{"formula": "Lu2Mn3NiSi4", "sg": "No. 21", "xc": "r²SCAN", "remark": "doubtful", "cell volume V (Z = 2) [Å³]": 302.1, "volume per atom [Å³]": 15.10}
{"formula": "K2TeI2Br2", "sg": "No. 59", "xc": "GGA-PBEsol", "cell volume V [Å³]": 546.4, "number of atoms in the cell": 14, "volume per atom [Å³]": 39.03}
{"formula": "In3P2SI", "sg": "Pmn21", "xc": "r2SCAN+rVV10", "cell volume V (Z = 2) [Å³]": 404.5, "volume per atom [Å³]": 28.89}
{"formula": "NbNiIrPt", "sg": "Pmmm", "xc": "r2SCAN+rVV10", "cell volume V (4 atoms) [Å³]": 56.62, "volume per atom [Å³]": 14.15}
{"formula": "Ta3Ir4Co", "sg": "No. 123", "xc": "r²SCAN", "cell volume V [Å³]": 121.3, "number of atoms in the cell": 8}
{"formula": "B2NP", "sg": "No. 35", "xc": "PBE+D3(BJ)", "cell volume V (Z = 2) [Å³]": 100.7}
{"formula": "Cd2Zn2PS2Br", "sg": "No. 4", "xc": "r2SCANh", "cell volume V [Å³]": 386.1, "number of atoms in the cell": 16, "volume per atom [Å³]": 24.13}
{"formula": "Ba3Sr5Ge16", "sg": "No. 6", "xc": "GGA-PBEsol", "cell volume V [Å³]": 653.8, "number of formula units Z": 1}
{"formula": "HSbS2", "sg": "No. 12", "xc": "BEEF-vdW", "cell volume V [Å³]": 385.7, "number of formula units Z": 4}
{"formula": "SrNi6Cu6", "sg": "No. 71", "xc": "r²SCAN", "cell volume V [Å³]": 328.6, "number of atoms in the cell": 26}
{"formula": "damiaoite (PtIn2)", "xc": "GGA-PBEsol", "cell volume V (Z = 4) [Å³]": 258.7}
{"formula": "Cr3Si11O16Se9", "sg": "P-3m1", "xc": "r²SCAN", "cell volume V [Å³]": 1431, "number of atoms in the cell": 78, "volume per atom [Å³]": 18.35}
{"formula": "Pd7PbAs2", "sg": "No. 139", "xc": "r²SCAN", "cell volume V (Z = 2) [Å³]": 337.0}
{"formula": "K2LiV3O9", "sg": "Pna21", "xc": "r2SCAN+U", "cell volume V (60 atoms) [Å³]": 927.6}
{"formula": "Ca5Au2Sb5", "sg": "No. 12", "xc": "r2SCAN+rVV10", "cell volume V (Z = 2) [Å³]": 657.6}
{"formula": "Li4Cd2SnGeS8", "sg": "No. 6", "xc": "r²SCAN", "cell volume V [Å³]": 353.2, "number of formula units Z": 1}
{"formula": "V3C2", "sg": "R-3c", "xc": "vdW-DF3-opt2", "cell volume V (hexagonal axes) [Å³]": 304.1, "number of atoms in the cell": 30, "volume per atom [Å³]": 10.14}
{"formula": "CdHg2Zn2Te5", "sg": "Imm2", "xc": "GGA-PBEsol", "cell volume V [Å³]": 634.0, "number of atoms in the cell": 20}
{"formula": "HfZrGe2O8", "sg": "No. 115", "xc": "SevenNet-l3i5 (machine-learned potential)", "cell volume V [Å³]": 132.0, "number of atoms in the cell": 12}
{"formula": "ZnPbBiSb", "sg": "No. 9", "xc": "vdW-DF-C09", "cell volume V [Å³]": 544.3, "number of formula units Z": 4}
{"formula": "AgCu3Al2", "sg": "P3m1", "xc": "r2SCAN-L", "cell volume V (Z = 1) [Å³]": 83.79}
{"formula": "Ca2Mg2CdCuS6", "sg": "No. 157", "xc": "BLYP", "cell volume V [Å³]": 281.0, "number of formula units Z": 1}
{"formula": "K6Pd3Br4Cl8", "sg": "Amm2", "xc": "r2SCAN+rVV10", "cell volume V [Å³]": 1232, "number of atoms in the cell": 42}
{"formula": "B4PAsSb2", "sg": "R3m", "xc": "PET-MAD-S 1.6 (machine-learned potential)", "cell volume V (hexagonal axes, 24 atoms) [Å³]": 367.1, "volume per atom [Å³]": 15.29}